| Formula | Symmetry | Method | Unit-cell volume (24 atoms) [Å³] |
|---|---|---|---|
| Lu3Ni7B2 (lutetium nickel boride) | P63/mmc | DFT-r2SCAN | 301.7 |